Calculated properties

When BaAu2SiS4 [I222] (at 300 K) is calculated with r2SCAN+rVV10, the median speed (heat carriers along the worst direction) is 0.88 km/s and the median lifetime (heat carriers along the worst direction) is 15 ps.
When BeSiAsP [I212121] is calculated with DFT-r2SCAN, the shear modulus is 69.8 GPa, the Young's modulus is 167 GPa, the Poisson ratio is 0.20, the density is 3.34 g/cm³, the hydrostatic bulk modulus is 91.4 GPa and the universal anisotropy index is 0.28.